r2SCAN predicts that TiGe2 [P6222, #180] has an enthalpy of formation of -0.38 eV/atom.
PBEsol predicts that TiMoPt6 [P4/mmm] has a lowest zone-centre optic mode frequency (negative when imaginary) of 85.64 cm-1.
r2SCAN gives monoclinic Cu2SiS3 a frequency of the most intense IR-active phonon of 553 cm-1, a band strength A of the most intense IR absorption of 488 km/mol, a total IR intensity of 1821 km/mol and a max. polar LO freq. of 581 cm-1.
r2SCAN+rVV10 predicts that Co3MnSe4 [P-4m2, #115] has a largest atomic magnetic moment of 4.15 Bohr magnetons, a μ0M of 0.00 T and an energy of the lowest non-ferromagnetic order relative to the ferromagnetic state of -198 meV per magnetic atom.
r2SCAN with HSE06 band edges predicts that Sm on Pt's site in BaSm2PtO5 [P4/mbm] has a number of unpaired non-4f electrons (q = +1) of 0.00, a number of unpaired non-4f electrons (q = 0) of 1 and a number of unpaired non-4f electrons (q = -1) of 0.00.
HSE06 gives CaTi2O4 [Cmcm, #63] a largest atomic magnetic moment of 0.63 Bohr magnetons, a μ0M of 0.00 T and an energy of the lowest non-ferromagnetic order relative to the ferromagnetic state of -128 meV per magnetic atom.
r2SCAN+U predicts that AlCrUO6 [P-31c, #163] has an electric field gradient (EFG) Vzz at aluminum nuclei of 0.167 ×10²¹ V/m², an asymmetry parameter of the electric field gradient at Al of 0.00, an absolute value of eQV_zz/h at the aluminum nucleus of 0.593 MHz, a max. NQR freq. (Al) of 0.178 MHz, an electric field gradient (EFG) Vzz at chromium nuclei of 0.67 ×10²¹ V/m² and an asymmetry parameter of the electric field gradient at Cr of 0.00.
r2SCAN gives the (11-1) monoclinic Ag3VO4 surface (a half-occupied layer of Ag termination above O) an isotropic surface stress f (tensile positive) of 1.0 N/m.
r2SCAN gives Sr3AgZn3 [C2/m] an average volume per atom of 28.4 Å³/atom.
r2SCAN predicts that Mg5Pd4Zn [P4/mmm] has an average volume per atom of 16.0 Å³/atom.
HSE06 predicts that HgInVI6 [P312, #149] has a computed bandgap of 0.00 eV.
r2SCAN gives TaW3 [Immm, #71] a plasma energy ħω_p along a of 6.7 eV, a ħω_p,b of 6.7 eV and an ωp (E ∥ c) of 6.3 eV.
PBEsol predicts that the (100) surface of GaB2As2Sb [Imm2] (3.5 Å film) has a surface ionization potential of 5.04 eV.
r2SCAN predicts that YbPtGe2 [Immm, #71] has a mean ε2 over 800–2500 nm (interband only, no Drude term) of 35.
PBEsol predicts that lithium substituting for platinum (Li_Pt) in A15 Mo3Pt [Pm-3n, #223] (1 in 8) has an electronic density of states near the Fermi level (within about 0.4 eV) of 0.923 states/eV per atom.
r2SCAN gives ThCr2Si2-type TbIr2Si2 a Fermi-level DOS including spin-orbit effects of 0.37 per eV per atom.